Calculated properties

r²SCAN gives Ge2Se3Cl2 (Cm) a total moment μ_tot of 0.00 μB per formula unit.
r²SCAN predicts that the thallium chromium telluride TlCrTe2 (P-3m1) (remark: the magnetic order is undecided) has a net moment of 0.00 μB/formula unit.
r²SCAN predicts that Y2O3 (R-3c) has a total spin moment per formula unit of 0.00 μB.
LDA gives intermetallic PdNi3 (C2/m) a total magnetic moment of 2.27 μB per formula unit.
r2SCAN+U predicts that barium manganese fluoride (I41/amd) has a magnetic moment of 0.00 μB/formula unit.
r²SCAN predicts that potassium thioantimonate (I-43m) has a net moment per formula unit of 0.00 μB.
r²SCAN predicts that La2O2(O2) (P3121) has a magnetic moment per formula unit of 0.00 μB.
r2SCAN+rVV10 gives the silver titanium niobium sulfide Ag2TiNbS4 (Pmmn) a net magnetic moment of 0.00 μB/formula unit.
r²SCAN predicts that the indium silicide In3Si23 (Pm-3n) has a net magnetic moment of 0.00 μB per formula unit.
vdW-DF gives intermetallic RuCoNi (P21/m) (remark: another spin order may be lower) a magnetic moment per formula unit of 1.37 μB.
r2SCAN+U gives Cs2LiFeF6 (P-3m1) (remark: the magnetic order is undecided) a total magnetic moment of 0.00 μB/formula unit.
r²SCAN gives rock salt thorium monoarsenide a total moment μ_tot of 0.00 μB per formula unit.
r²SCAN gives the zirconium niobium manganese germanide Zr3Nb2MnGe3 (Pmmn) a total spin moment of 0.00 μB per formula unit.
PBEsol predicts that intermetallic FeRhPtAl (Pmmm) (remark: another spin order may be lower) has a magnetic moment per formula unit of 3.77 μB.
r2SCAN+rVV10 gives intermetallic TiNbCu (I4mm) a magnetic moment of 0.56 μB per formula unit.
r²SCAN predicts that Heusler Ni2MnGe has a total magnetic moment of 4.35 μB per formula unit.
r²SCAN gives RuSb2Te (P-1) a total spin moment of 0.00 μB per formula unit.
r²SCAN predicts that the nickel vanadium nitride NiVN (P4/nmm) has a net magnetic moment of 0.00 μB per formula unit.
r²SCAN gives the potassium iron cobalt arsenide K3Fe2Co10As36 (P-1) (remark: the magnetic order is undecided) a total spin moment of 0.73 μB/formula unit.
r²SCAN gives BiSbO3 (P41) a net moment per formula unit of 0.00 μB.
r2SCAN+U gives AgNiF4 (C2/m) a total spin moment of 1.00 μB per formula unit.
r2SCAN+rVV10 predicts that Cu3CdSbS5 (P21) has a total spin moment per formula unit of 0.00 μB.
optB88-vdW predicts that intermetallic LiSrBi (Pnma) has a net moment per formula unit of 0.00 μB.
r²SCAN predicts that rock salt europium monoxide has a total magnetic moment of 7.0 μB/formula unit.
r²SCAN gives lanthanum tantalum oxynitride (Pmc21) a magnetic moment of 0.00 μB per formula unit.
PBEsol gives VSiC2 (P3m1) a magnetic moment per formula unit of 0.23 μB.
r²SCAN gives KSr4B3N6 (Im-3m) a net magnetic moment of 0.00 μB per formula unit.
r2SCAN+rVV10 predicts that the calcium aluminum antimonide Ca3AlSb3 (Pnma) has a total magnetic moment of 0.00 μB/formula unit.
optB88-vdW gives intermetallic CrFe2Pd2 (I4/mmm) (remark: doubtful; another spin order may be lower) a total magnetic moment of 3.35 μB per formula unit.
r²SCAN gives Ta5Ge3B (P63/mcm) a total spin moment of 0.00 μB/formula unit.
r²SCAN predicts that the hafnium iridium silicide Hf4Ir7Si6 (Im-3m) has a total magnetic moment of 0.00 μB per formula unit.
r²SCAN predicts that Cu2GeO3 (P63/m) has a total magnetic moment of 0.00 μB per formula unit.